DFT results

| Formula | Space group | Method | Remark | Result |
|---|---|---|---|---|
| ErOF | P4/nmm | DFT (PBEsol) | other calculations of this phase find no net moment | net magnetic moment 3.0 μB per formula unit |
| monoclinic NiCoScF₇ | Cc | r²SCAN+U | - | total magnetic moment 0.00 μB/formula unit |
| monoclinic As₂Se₃ | C2/m | r2SCAN meta-GGA | - | magnetic moment 0.00 μB per formula unit |
| cubic Lu₃Zr₁₃C₁₄ | Pm3̄m | r2SCAN meta-GGA | - | total magnetic moment 0.00 μB per formula unit |
| rhombohedral NiSe | - | r2SCAN meta-GGA | - | net magnetic moment 0.00 μB/formula unit |
| tetragonal La₂Mn₂O₃Se₂ | I4/mmm | r2SCAN meta-GGA | not the ground state | net moment per formula unit 10.00 μB |
| VPdAu6 | C2/m | r2SCAN meta-GGA | another spin order may be lower | net magnetic moment 2.91 μB per formula unit |
| Li3ZrV2Se6 | C2/m | r2SCAN meta-GGA | - | magnetic moment 0.00 μB/formula unit |
| orthorhombic CsGdZnPo₃ | Cmcm | r²SCAN+rVV10 | - | magnetic moment 0.00 μB per formula unit |
| EuLiTeF | P4/nmm | PBEsol+U | another spin order may be lower | magnetic moment per formula unit 7.0 μB |
| tetragonal Mn2Sb | P4/nmm | DFT (PBEsol) | - | magnetic moment per formula unit 0.00 μB |
| Mg3CdS4 | Pm-3m | HSEsol | - | total magnetic moment per formula unit 0.00 μB |
| trirutile ZnTa₂O₆ | - | r2SCAN meta-GGA | - | total magnetic moment 0.00 μB/formula unit |
| monoclinic CsRbGa₂S₄ | C2/c | r2SCAN meta-GGA | - | magnetic moment per formula unit 0.00 μB |
| Fe13Mn3 | P4/mmm | DFT (PBEsol) | another spin order may be lower | total spin moment per formula unit 30.02 μB |
| cubic CaCr₃O₄ | Pm3̄n | r²SCAN+U | - | net moment 0.00 μB/formula unit |
| TbSbTe3 | R3m | r²SCAN+rVV10 | 4f moments left out | net magnetic moment 0.00 μB/formula unit |
| Ca2EuRuO6 | Pc | r2SCAN meta-GGA | - | M_tot 0.00 μB per formula unit |
| orthorhombic LiCoP | Pnma | r2SCAN meta-GGA | - | magnetic moment per formula unit 0.00 μB |
| tetragonal Co₆Ga₂N | I4/mmm | r2SCAN meta-GGA | - | total spin moment per formula unit 0.00 μB |
| hexagonal CoSe | P6₃/mmc | revPBE | doubtful | magnetic moment 0.30 μB/formula unit |
| inverse Heusler Fe₂CoAl | - | r2SCAN meta-GGA | - | total magnetic moment per formula unit 6.15 Bohr magnetons |
| monoclinic TiZrVTe₆ | Cm | HSE06 hybrid DFT | another spin order may be lower | total spin moment 1.83 μB/formula unit |
| rhombohedral KHf₂TiN₄ | R3m | r2SCAN meta-GGA | - | net magnetic moment 0.00 μB/formula unit |
| tetragonal FeCoNi | I4mm | DFT-LDA | - | net moment per formula unit 4.61 μB |
| orthorhombic MnRh₂WO₈ | Cmmm | HSE06 hybrid DFT | another spin order may be lower | net magnetic moment 3.06 μB per formula unit |
| tetragonal Fe₄IrCoSi₂ | P4̄m2 | HSE06 hybrid DFT | - | magnetic moment 12.32 μB/formula unit |
| MnCoGa | I4mm | WC | - | magnetic moment 4.19 μB per formula unit |
| tetragonal CuCd₂AlSe₄ | I4̄2m | r2SCAN meta-GGA | - | M_tot 0.00 μB per formula unit |
| triclinic Ba₃Mo₂As₄ | P1̄ | r2SCAN meta-GGA | the magnetic order is undecided | total magnetic moment per formula unit 0.32 Bohr magnetons |
| orthorhombic CsLiPuSe₃ | Cmcm | r²SCAN+rVV10 | - | net moment per formula unit 0.00 μB |
| cubic Hf₂TiAl | Fm3̄m | DFT-LDA | another spin order may be lower | magnetic moment per formula unit 0.84 μB |